crystal, symmetry, method, result
rhombohedral Sc4PtAgAu2, R-3m, r²SCAN, energy above hull 5 meV/atom; cohesive energy 4.78 eV/atom; states at Fermi level 0.62 per eV per atom; unenhanced Sommerfeld coefficient 11.60 mJ/(mol K²); density 9.54 g/cm³; formation energy with spin-orbit coupling -0.855 eV/atom
orthorhombic CeRhGe, Pnma, r²SCAN, energy above hull 22 meV/atom; cohesive energy 5.39 eV/atom; states at Fermi level 1.29 per eV per atom; unenhanced Sommerfeld coefficient 9.12 mJ/(mol K²); density 8.84 g/cm³
orthorhombic BaMg2Sb2, Fddd, PBEsol, lowest optical phonon at the zone centre (negative if imaginary) 43.91 cm⁻¹; mean linear thermal expansion coefficient at 300 K 14.08 10⁻⁶/K; mean Grüneisen parameter at 300 K 1.280; heat capacity at constant pressure at 300 K 120.85 J/(mol K); entropy at 298.15 K 206.80 J/(mol K)
monoclinic BaMn2FeSi2O9, C2, r2SCAN+U, vibrational entropy (50 K) 20 J/(mol K); vibrational entropy (100 K) 72 J/(mol K); vibrational entropy (200 K) 184 J/(mol K); vibrational entropy (298 K) 282 J/(mol K); vibrational entropy (600 K) 495 J/(mol K); vibrational entropy (1000 K) 674 J/(mol K)
quadruple perovskite YCu3Fe4O12, Im-3, r2SCAN+U, isochoric heat capacity (50 K) 42 J/(mol K); isochoric heat capacity (100 K) 138 J/(mol K); isochoric heat capacity (200 K) 296 J/(mol K); isochoric heat capacity (298 K) 380 J/(mol K); isochoric heat capacity (600 K) 464 J/(mol K); isochoric heat capacity (1000 K) 486 J/(mol K)
hexagonal Fe3GaGe2, P6/mmm, r²SCAN, heat capacity at constant pressure at 300 K 141.6 J/(mol K); specific heat at 300 K 0.370 J/(g K); electrons part of heat capacity 1.2 J/(mol K)
rhombohedral GaAlAsP, R3m, r²SCAN, isochoric heat capacity (50 K) 18.8 J/(mol K); isochoric heat capacity (100 K) 44.8 J/(mol K); isochoric heat capacity (200 K) 75.6 J/(mol K); isochoric heat capacity (298 K) 87.2 J/(mol K); isochoric heat capacity (600 K) 96.4 J/(mol K); isochoric heat capacity (1000 K) 98.4 J/(mol K)
Mg2Hf3Zn2, Cmmm, r²SCAN, energy above hull 104 meV/atom; cohesive energy 3.69 eV/atom; states at Fermi level 0.62 per eV per atom; unenhanced Sommerfeld coefficient 10.22 mJ/(mol K²); density 8.40 g/cm³; formation energy with spin-orbit coupling -0.053 eV/atom